Simulation summary

Ag2PdLiZr8 in I4/mmm, no. 139 was studied in GAM, where its energy of formation equals -0.06 eV/atom.
Sc5AsSe4 in Immm, no. 71 was studied in HSE (remark: doubtful: it includes the strain energy of another functional's geometry), where its energy of formation equals -1.74 eV/atom.
Within HSE, ScLaCuGa in F-43m is found to have an energy of formation of -0.40 eV/atom.
CdCaP in C2/m, no. 12 was studied in GGA-PBEsol, where its energy of formation equals -0.72 eV/atom.
ZrGe in Pnma was studied in r²SCAN, where its energy of formation equals -0.88 eV/atom.
A random alloy of CuAlS0.214Se1.786 in I-42d was studied in r²SCAN, where its energy of formation equals -0.77 eV/atom.
SrMgNF in R3m, no. 160 was studied in PET-MAD-S 1.6 (machine-learned potential), where its energy of formation equals -1.89 eV/atom.
Within r²SCAN, V2CCl2 in P-3m1 is found to have an energy of formation of -1.10 eV/atom.